Simulation summary

Calculations on substitutional fluorine on the oxygen site in O3-NaRhO<sub>2</sub> with HSE yield a (0/+1) charge transition level above the VBM of 2.03 eV, a (0/+1) charge transition level below the CBM of 1.18 eV, a (-1/0) charge transition level above the VBM of 2.46 eV and a (-1/0) charge transition level below the CBM of 0.76 eV.
Calculations on WRu<sub>6</sub>Al<sub>5</sub> (Cmmm) with LDA yield a density of states N(E) averaged over approximately E<sub>F</sub> ± 0.4 eV of 0.524 states/eV per atom.
With r²SCAN, we obtain for Zr4MoZn3 (Im-3m) a modulus of rigidity of 44 GPa and a Young's modulus E of 118 GPa.
With r²SCAN, we obtain for Mg<sub>4</sub>Pd<sub>9</sub>Al<sub>24</sub> (P-1) a distance between the nearest palladium and aluminum atoms of 2.50 Å and a distance between the nearest magnesium and aluminum atoms of 2.94 Å.
Calculations on p-type carriers in GeIr<sub>2</sub>Se<sub>5</sub> (P2/m) with r²SCAN+SOC (remark: The undoped crystal's own electrons and holes change the coefficient by 10 μV/K or more up to 10¹⁸ per cm³ at 600 K and up to 10¹⁹ at 900 K, and the second set's often at heavier doping and lower temperature too. Those values, of which some even have their sign reversed, hang on the gap, and on giving electrons and holes the same relaxation time. r2SCAN usually makes a gap too narrow. HSE06 gives these bands a gap of 1.30 eV) yield a max. power factor/τ (T = 300 K) of 15 ×10¹⁰ W/(m K² s), a max. power factor/τ (T = 600 K) of 21 ×10¹⁰ W/(m K² s) and a max. power factor/τ (T = 900 K) of 27 ×10¹⁰ W/(m K² s).
With Stillinger-Weber (force field), we obtain for Hg7S5SeTe (R3m) a G<sub>VRH</sub> of 20.45 GPa, a Young's modulus (Voigt–Reuss–Hill average) of 55.20 GPa, an elastic stiffness coefficient c<sub>11</sub> of 88.36 GPa, an elastic stiffness coefficient c<sub>12</sub> of 48.57 GPa, an elastic stiffness coefficient c<sub>13</sub> of 44.91 GPa and an elastic stiffness coefficient c<sub>33</sub> of 95.73 GPa.
Calculations on NiTa<sub>2</sub>O<sub>6</sub> (nickel tantalate) (R3) with r²SCAN+U yield a calculated min. direct gap of 3.79 eV.
With r²SCAN+U, we obtain for Sr<sub>2</sub>GdMoO<sub>6</sub> (P2<sub>1</sub>/c) a 2p-projected electron count per O site in the occupied bands of 5.0 and a centroid of the occupied O 2p PDOS (E<sub>VBM</sub> = 0) of -3.35 eV.
Calculations on tetragonal NbAs(001) with a tetragonal NbP(001) overlayer, coincidence cell 2 with r²SCAN+rVV10 yield a shortest interfacial contact distance of 2.67 Å.
Calculations on single-layer phosphorene on a ZrC(100) electrode with r²SCAN+rVV10 yield an unrelaxed work of separation W<sub>sep</sub> of 0.727 J m⁻², an out-of-plane spacing between the 2D layer and the electrode of 2.97 Å, a WF of the contact of 4.091 eV and a vacuum level shift on adding the 2D layer of 0.432 eV.
With r²SCAN, against HSE06's band edges, we obtain for substitutional magnesium on the aluminum site in InAlP<sub>2</sub> (P-4m2) a defect acceptor level above the valence band edge of 0.07 eV and an ionization energy of the deepest defect level, measured from the nearer band edge of 0.07 eV.
Calculations on MgCdSnCl<sub>6</sub> (P-31c) with r²SCAN+rVV10 yield a mean Mg Bader volume of 5.5 Å3, a mean Cd Bader volume of 15.7 Å3, a mean Sn Bader volume of 22.5 Å3 and a mean Cl Bader volume of 30.5 Å3.
Calculations on Y<sub>6</sub>CoZn (I4/mmm) with r²SCAN yield a magnetic moment of 0.00 μB/atom.
Calculations on YMgNiZn (F-43m) with r²SCAN yield an absorption cross section per particle volume (C<sub>abs</sub>/V) for a small sphere immersed in water, 400 to 700 nm of 26 μm²/μm³ and an absorption cross section per particle volume (C<sub>abs</sub>/V) for a small sphere immersed in water, 700 to 1350 nm of 6.3 μm²/μm³.
With r²SCAN, harmonic, we obtain for SrTi2O5 (Cmcm) a maximum phonon wavenumber at the r2SCAN level of 757 cm^-1, a r2SCAN ω<sub>min</sub> at q-points doubling the primitive cell (< 0 if imaginary) of 34 cm^-1 and a high-to-low edge ratio of the lowest-lying vibrational band gap at the r2SCAN level (1 if no gap opens) of 1.
With r²SCAN+rVV10, we obtain for La6Bi2As3Te (C2/m) a distance between the nearest lanthanum and arsenic atoms of 3.08 Å, a distance between the nearest lanthanum and bismuth atoms of 3.26 Å and a distance between the nearest lanthanum and tellurium atoms of 3.28 Å.